Q: What does PBEsol give for caesium hexafluorobromate (R-3, rhombohedral)?
A: The conventional cell volume (hexagonal axes, Z = 3) is 433.4 Å³ and the volume per atom is 18.06 Å³.

Q: What does rev-vdW-DF2 give for CdCl2-type magnesium dichloride?
A: The conventional cell volume (hexagonal axes, 9 atoms) is 201.4 Å³.

Task: estimate the r2SCANh result for GaAlRb2SiGe (Cm, monoclinic).
Answer: conventional cell volume (24 atoms) 720.8 Å³ and volume per atom 30.04 Å³

Task: estimate the r2SCAN+rVV10 result for chromium sulfide chloride (P2/c, monoclinic).
Answer: conventional cell volume 347.6 Å³ and number of formula units Z 6

Q: What does AM05 give for V5Nb (P-3m1, trigonal)?
A: The conventional cell volume is 82.68 Å³, the number of atoms in the cell is 6 and the volume per atom is 13.78 Å³.

Task: estimate the r²SCAN result for AlAuSiSe4 (I-4, tetragonal).
Answer: conventional cell volume (Z = 2) 349.2 Å³ and volume per atom 24.94 Å³

Q: What does r²SCAN give for SnMn3 (P6_3/mmc, hexagonal) (remark: doubtful)?
A: The conventional cell volume is 131.9 Å³ and the number of formula units Z is 2.

Task: estimate the HSE06 result for Ag4WO5 (P4212).
Answer: conventional cell volume 311.6 Å³ and number of formula units Z 2